GW (G0W0@HSE06) run on tetragonal ordered Sc0.5In0.5N (P-42_1m), m/n superlattice, m = 2, n = 2 finished: median energy of the optical transitions = 7.030 eV
DFT-HSE06 run on monoclinic ordered Rb0.5K0.5Cu2Cl2I (Pm), +3% (100) biaxial strain finished: longest distance from Cu to its first shell of neighbours = 2.848 Å, strain normal to the (100) plane = -3.800 %